Formula; Symmetry; Theory; Result; experiment
AuScSnSe3 (gold scandium tin selenide); #62; r²SCAN+rVV10; "energy above hull (E_hull) 46 meV/atom; cohesive energy 4.23 eV per atom; calculated density 6.76 g/cc; formation enthalpy with spin-orbit coupling -0.960 eV per atom"; -
Na2CrCl4 (sodium chromium chloride); #14; r²SCAN+U; "energy above hull (E_hull) 4 meV/atom; calculated density 2.52 g/cc"; -
LaMn4O(BO3)3; Cm; r²SCAN+U; "energy above hull (E_hull) 40 meV/atom; calculated density 4.45 g/cc"; -
K2ZnO2 (potassium zinc oxide); #72; r2SCAN meta-GGA; "energy above hull (E_hull) 0.0 meV/atom; cohesive energy 3.25 eV per atom; calculated density 3.49 g/cc"; density = 3.36 g/cm³ (single crystal, directly measured, not X-ray)
SrZr(PO4)2; #12; r2SCAN meta-GGA; "energy above hull (E_hull) 10 meV/atom; cohesive energy 6.14 eV per atom; calculated density 3.65 g/cc"; -
Co5(P2O7)4; #2; r²SCAN+U; "energy above hull (E_hull) 132 meV/atom; calculated density 3.26 g/cc"; -
C14H7F4NO; #2; r²SCAN+rVV10; "energy above hull (E_hull) 354 meV/atom; cohesive energy 5.35 eV per atom; calculated density 1.79 g/cc"; -
BaBO2(OH); P21/c; r2SCAN meta-GGA; "energy above hull (E_hull) 7 meV/atom; cohesive energy 5.70 eV per atom; calculated density 3.95 g/cc"; -
Mg2Al3TiS8 (magnesium aluminum titanium sulfide); #166; r2SCAN meta-GGA; "energy above hull (E_hull) 48 meV/atom; cohesive energy 4.45 eV per atom; calculated density 2.68 g/cc"; -
GeV2Br6; #12; r²SCAN+U+rVV10; "energy above hull (E_hull) 13 meV/atom; calculated density 4.49 g/cc"; -
LiMnP4O12; #1; r²SCAN+U; "energy above hull (E_hull) 22 meV/atom; calculated density 2.66 g/cc"; -
CsNaAsH; #156; r²SCAN+rVV10; "energy above hull (E_hull) 0.0 meV/atom; cohesive energy 2.30 eV per atom; calculated density 3.39 g/cc"; -
Tl-2234; #139; r²SCAN+U; "energy above hull (E_hull) 5 meV/atom; calculated density 6.56 g/cc; formation enthalpy with spin-orbit coupling -1.864 eV per atom"; -
La2MnN3 (lanthanum manganese nitride); #71; r2SCAN meta-GGA; "energy above hull (E_hull) 0.0 meV/atom; cohesive energy 5.52 eV per atom; calculated density 6.80 g/cc"; -
KCaInTe3 (potassium calcium indium telluride); #63; r²SCAN+rVV10; "energy above hull (E_hull) 47 meV/atom; cohesive energy 3.40 eV per atom; calculated density 4.50 g/cc; formation enthalpy with spin-orbit coupling -1.177 eV per atom"; -
HfTe4Br6; #2; r²SCAN+rVV10; "energy above hull (E_hull) 10 meV/atom; cohesive energy 3.13 eV per atom; calculated density 5.01 g/cc; formation enthalpy with spin-orbit coupling -0.803 eV per atom"; -